| Compound | Space group | Theory | Result |
|---|---|---|---|
| Hf-Cu-Zn compound Hf6CuZn5 | Immm | r²SCAN | states at Fermi level with spin-orbit coupling 0.56 per eV per atom; cohesive energy with spin-orbit coupling 4.15 eV/atom |
| Rh-Au-Bi compound RhAuBi4 | P4/mmm | r2SCAN+rVV10 | states at Fermi level with spin-orbit coupling 0.35 per eV per atom |
| Y8SiBi5 | I-4 | r2SCAN+rVV10 | states at Fermi level with spin-orbit coupling 0.45 per eV per atom |
| Pt-In-Sn compound Pt12InSn3 | P4/mmm | r²SCAN | states at Fermi level with spin-orbit coupling 0.46 per eV per atom |
| barium palladium gold nitride (Ba5PdAu2N) | Cmc21 | r²SCAN | states at Fermi level with spin-orbit coupling 0.58 per eV per atom |
| strontium gold silicide (Sr2Au6Si) | Fm-3m | r²SCAN | states at Fermi level with spin-orbit coupling 0.35 per eV per atom |
| Pt5GaAs | P4/mmm | r²SCAN | states at Fermi level with spin-orbit coupling 0.18 per eV per atom |
| Rh-Ir compound RhIr2 | I4/mmm | r²SCAN | states at Fermi level with spin-orbit coupling 0.93 per eV per atom; cohesive energy with spin-orbit coupling 6.04 eV/atom |
| iron tantalum telluride (FeTaTe4) | Pmn21 | r2SCAN+rVV10 | states at Fermi level with spin-orbit coupling 0.31 per eV per atom |
| W-Pt-In compound WPt9In2 | P4/mmm | r²SCAN | states at Fermi level with spin-orbit coupling 0.41 per eV per atom |
| SrAuZnGa2 | I-4m2 | r²SCAN | states at Fermi level with spin-orbit coupling 0.41 per eV per atom |
| RbTeCl6 | R-3m | r2SCAN+rVV10 | states at Fermi level with spin-orbit coupling 0.37 per eV per atom |
| LaAu2GeSi | I4mm | r²SCAN | states at Fermi level with spin-orbit coupling 0.28 per eV per atom |
| La4Pd3Sn | Pmm2 | r²SCAN | states at Fermi level with spin-orbit coupling 0.66 per eV per atom |
| C15 PrPt2 | - | r²SCAN | states at Fermi level with spin-orbit coupling 0.25 per eV per atom |
| CaIn4SnSe8 | R3m | r2SCAN+rVV10 | states at Fermi level with spin-orbit coupling 0.27 per eV per atom |
| calcium copper gold germanide (CaCuAuGe2) | I-4m2 | r²SCAN | states at Fermi level with spin-orbit coupling 0.30 per eV per atom |
| zirconium manganese platinum silicide (Zr2MnPt3Si4) | P-4m2 | r²SCAN | states at Fermi level with spin-orbit coupling 0.36 per eV per atom; cohesive energy with spin-orbit coupling 5.75 eV/atom |
| ordered RhSn0.5Ge0.5 | P21/c | r²SCAN | states at Fermi level with spin-orbit coupling 0.43 per eV per atom |
| La-Ag-Au-In compound La2AgAu3In4 | P-4m2 | r²SCAN | states at Fermi level with spin-orbit coupling 0.53 per eV per atom |
| tantalum chromium silicide (Ta2CrSi6) | C222 | r²SCAN | states at Fermi level with spin-orbit coupling 0.15 per eV per atom; cohesive energy with spin-orbit coupling 5.48 eV/atom |
| indium tin sulfide (InSn2S4) | Cmmm | r²SCAN | states at Fermi level with spin-orbit coupling 0.26 per eV per atom |
| Zr2Cu2SnSiAs2 | P-4m2 | r²SCAN | states at Fermi level with spin-orbit coupling 0.14 per eV per atom |
| Ca-Pd-Bi compound Ca2Pd3Bi4 | I4/mmm | r2SCAN+rVV10 | states at Fermi level with spin-orbit coupling 0.40 per eV per atom |